Ba$_{2}$O$_{10}$W$_{3}$ (space group C2/m, #12)
functional: r²SCAN+rVV10
total spin moment: 0.00 μB per formula unit

InMo$_{3}$Se$_{3}$ (space group P6$_{3}$/m, #176)
functional: r²SCAN
total spin moment: 0.00 μB per formula unit

Ag$_{4}$Mo (space group I4/m, #87)
functional: LAK
remark: another spin order may be lower
total spin moment: 3.21 μB per formula unit

CaMg2Se3 (space group P-3m1)
functional: r²SCAN+rVV10
total spin moment: 0.00 μB per formula unit

Al$_{2}$Co$_{8}$MoTa (space group P3m1, #156)
functional: LDA
remark: another spin order may be lower
total spin moment: 1.92 μB per formula unit

Mn$_{2}$NiPtSb$_{2}$ (space group P$\bar{6}$2m, #189)
functional: GGA-PBE
remark: another spin order may be lower
total spin moment: 7.14 μB per formula unit

HgMgTe$_{4}$Zn$_{2}$ (space group I$\bar{4}$2m, #121)
functional: r²SCAN+rVV10
total spin moment: 0.00 μB per formula unit

GdO$_{4}$Zr (space group P$\bar{1}$, #2)
functional: r²SCAN
remark: the magnetic order is undecided
total spin moment: 2.00 μB per formula unit

BaBr$_{2}$ (space group Pca2$_{1}$, #29)
functional: r²SCAN
total spin moment: 0.00 μB per formula unit

Be$_{15}$O$_{16}$Zn (space group P$\bar{4}$m2, #115)
functional: r²SCAN
total spin moment: 0.00 μB per formula unit

In$_{4}$Mg$_{6}$Sr (space group P$\bar{6}$m2, #187)
functional: r²SCAN+rVV10
total spin moment: 0.00 μB per formula unit

TlCoO2(OH)2 (space group Cm)
functional: r²SCAN+rVV10
total spin moment: 0.00 μB per formula unit

CdNi$_{5}$P$_{3}$ (space group Cmcm, #63)
functional: r²SCAN
total spin moment: 0.00 μB per formula unit

Eu2ZnVO2S2 (space group P3m1)
functional: r²SCAN
total spin moment: 0.00 μB per formula unit

cubic fluorite O$_{2}$Sn
functional: GGA-PBE
total spin moment: 0.00 μB per formula unit

C$_{5}$MoZr$_{4}$ (space group R$\bar{3}$m, #166)
functional: r²SCAN
total spin moment: 0.00 μB per formula unit

BIr$_{3}$Zr$_{5}$ (space group P6$_{3}$/mcm, #193)
functional: r²SCAN
total spin moment: 0.00 μB per formula unit

TiNb2CN2 (space group P3m1)
functional: BEEF-vdW
remark: another spin order may be lower
total spin moment: 0.61 μB per formula unit

GeS$_{3}$ (space group P2$_{1}$/c, #14)
functional: r²SCAN+rVV10
total spin moment: 0.00 μB per formula unit

Fe$_{5}$MnNi$_{6}$ (space group Immm, #71)
functional: GGA-PBEsol
remark: another spin order may be lower
total spin moment: 18.62 μB per formula unit

CN$_{5}$Ti$_{6}$ (space group R32, #155)
functional: HSE06
remark: another spin order may be lower
total spin moment: 4.92 μB per formula unit

BaPdF4 (space group I4/mcm)
functional: r²SCAN
total spin moment: 0.00 μB per formula unit

B-Nb$_{2}$O$_{5}$
functional: HSE06
total spin moment: 0.00 μB per formula unit

CoLi$_{3}$Ni$_{12}$ (space group P4/mmm, #123)
functional: r²SCAN
remark: another spin order may be lower
total spin moment: 9.05 μB per formula unit

O$_{12}$V$_{5}$ (space group Imm2, #44)
functional: r²SCAN
total spin moment: 0.00 μB per formula unit

Lu3CuO6 (space group Ibca)
functional: r²SCAN+U
total spin moment: 0.00 μB per formula unit

Ge3SiO8 (space group Cmmm)
functional: r²SCAN+rVV10
total spin moment: 0.00 μB per formula unit

LuMg$_{2}$ (space group Fd$\bar{3}$m, #227)
functional: r²SCAN
total spin moment: 0.00 μB per formula unit

CeSbSe (space group P4/nmm, #129)
functional: r²SCAN+rVV10
remark: the magnetic order is undecided
total spin moment: 1.0 μB per formula unit

Bi$_{2}$MnO$_{6}$ (space group P$\bar{3}$1m, #162)
functional: HISS
remark: not the ground state
total spin moment: 5.00 μB per formula unit

Ir$_{3}$MnV$_{2}$ (space group P4/mmm, #123)
functional: vdW-DF
remark: doubtful; another spin order may be lower
total spin moment: 2.49 μB per formula unit

CoGeRuSi (space group Pmn2$_{1}$, #31)
functional: GGA-PBEsol
total spin moment: 0.43 μB per formula unit